Within PBEsol+DMFT at 600 K with a fixed double counting, Fe3Zn in Fm-3m (double counting: fixed, bands: pbesol, kelvin: 600) is found to have a magnetic ions' share of the states at the poorer edge of the gap by DMFT, taken as 0 if there is no gap or a wide band sets it of 0.00 %.